r2SCAN meta-GGA run on La2Al2GeS8 (No. 36) finished: unit cell volume (Z = 4) = 1188 Å³
PET-OMat-S (machine-learned potential) run on TiNi3 (No. 11) finished: unit cell volume (16 atoms) = 187.9 Å³
r2SCAN+D3(BJ) run on AlB7Sb8 (No. 25) finished: unit cell volume (Z = 1) = 387.8 Å³
r2SCAN meta-GGA run on Nb2Mo2C3 (No. 12) finished: unit cell volume (Z = 2) = 169.7 Å³, volume per atom = 12.12 Å³
r2SCAN meta-GGA run on Pt3O8 (R-3) finished: unit cell volume (hexagonal axes) = 352.1 Å³, number of atoms in the cell = 33, volume per atom = 10.67 Å³
r2SCAN meta-GGA run on LaAgO2 (No. 194) finished: unit cell volume = 155.0 Å³, number of atoms in the cell = 8, volume per atom = 19.38 Å³
PET-OMAD-S (machine-learned potential) run on Al3PAs2 (No. 156) finished: unit cell volume (6 atoms) = 132.2 Å³
r2SCAN+D3(BJ)-ATM run on potassium monouranate (No. 139) finished: unit cell volume (Z = 2) = 246.2 Å³